Simulation summary

SrCaCr2O5 (space group Pmmm); PBE (remark: not the ground state); net magnetic moment 4.77 μB/formula unit
Fe4CoGa5 (space group P4/mmm, no. 123); BEEF-vdW (remark: another spin order may be lower); total magnetic moment 2.36 μB per formula unit
Sc3Mn2FeO9 (space group P-1, no. 2); PBE+U (remark: another spin order may be lower); total magnetization 8.00 μB per formula unit
Hf2SeBr5 (space group Amm2, no. 38); r2SCAN+rVV10; magnetic moment 0.25 μB per formula unit
triclinic La2W2O9; r²SCAN; total magnetic moment 0.00 μB per formula unit
LaSeCl (space group Pnma, no. 62); PBE; total magnetization 0.00 μB per formula unit
NaBa2Sc2Os6Si6 (space group I4/mmm); r²SCAN; total magnetic moment 0.00 μB per formula unit
CdFe2S4 (space group P-42_1m, no. 113); r²SCAN; magnetic moment 0.00 μB/formula unit
Ta6W3Ru (space group P2_1/m, no. 11); r²SCAN; total magnetic moment per formula unit 0.00 μB
andalusite-type Al2GeO5; r²SCAN; total spin moment per formula unit 0.00 μB
NdTlS2 (space group R-3m, no. 166); r²SCAN (remark: other calculations of this phase find no net moment); magnetic moment per formula unit 3.0 μB
NaLaTi2O6 (space group Pmc2_1, no. 26); r²SCAN; net moment 0.00 μB/formula unit
Ca2Mg2Fe9O17 (space group P1, no. 1); PBE+U (remark: another spin order may be lower); net magnetic moment 14.01 μB per formula unit
tetragonal LiInO2; r2SCAN+rVV10; total magnetic moment per formula unit 0.00 μB
La3SbN2 (space group Cmcm, no. 63); r²SCAN; magnetic moment 0.00 μB per formula unit
Ni2V2O7 (space group C2/c, no. 15); EV93 (remark: not the ground state); total magnetic moment per formula unit 4.00 μB